Calculated properties

DFT (PBE) gives cubic zirconium dioxide (space group Fm-3m) a volume of the unit cell (Z = 4) of 134.7 Å³.

hybrid DFT (HSE06) predicts that cubic CrMg6LiO8 (space group Fm-3m) has a cell volume of 585.0 Å³ and a number of atoms in the cell of 64.

r2SCAN+rVV10 gives monoclinic PtNb2Te6 (space group C2/m) a cell volume V (Z = 2) of 479.7 Å³.

DFT (r2SCAN) predicts that monoclinic AgAu8Pd2 (space group C2/m) has a conventional cell volume (22 atoms) of 374.4 Å³.

r2SCAN+rVV10 gives orthorhombic AlInSr2Te5 (space group Cmc2_1) a cell volume V (Z = 4) of 1181 Å³ and a volume per atom of 32.80 Å³.

DFT (r2SCAN) gives orthorhombic Hf2ThN4 (space group Cmcm) a volume of the conventional unit cell of 372.1 Å³ and a number of formula units Z of 4.

DFT (r2SCAN) gives cubic AlNiCoMg (space group F-43m) a unit-cell volume (Z = 4) of 200.6 Å³.

DFT (r2SCAN) gives NiRhPt6 (space group P4/mmm) a volume of the conventional unit cell of 117.2 Å³ and a number of formula units Z of 1.

DFT (PBEsol) gives hexagonal Ag2ZnLu3Li3 (space group P-6) a volume of the conventional unit cell of 180.2 Å³, a number of atoms in the cell of 9 and a volume per atom of 20.02 Å³.

DFT (r2SCAN) predicts that Na3TiF7 (space group Cm) has a cell volume of 278.3 Å³ and a number of formula units Z of 2.

AM05 gives orthorhombic Ga4InAlPAs5 (space group Pmm2) a unit cell volume (12 atoms) of 278.7 Å³ and a volume per atom of 23.22 Å³.

SevenNet-l3i5 (machine-learned potential) gives rhombohedral In2Mg3O6 (space group R3m) a cell volume V (hexagonal axes) of 435.1 Å³, a number of atoms in the cell of 33 and a volume per atom of 13.18 Å³.

DFT (LDA) predicts that A15 V3Sn (space group Pm-3n) has a volume of the unit cell (8 atoms) of 114.3 Å³.

r2SCAN+rVV10 predicts that orthorhombic PtRb2Te2 (space group Immm) has a unit cell volume of 344.7 Å³ and a number of atoms in the cell of 10.

rigid-ion Morse (force field) predicts that monoclinic BST50 (BaSrTi2O6) (space group Pm) (remark: doubtful) has a cell volume V of 124.5 Å³, a number of atoms in the cell of 10 and a volume per atom of 12.45 Å³.

DFT (r2SCAN) predicts that orthorhombic PdRa2O3 (space group Immm) has a volume of the conventional unit cell of 226.4 Å³ and a number of formula units Z of 2.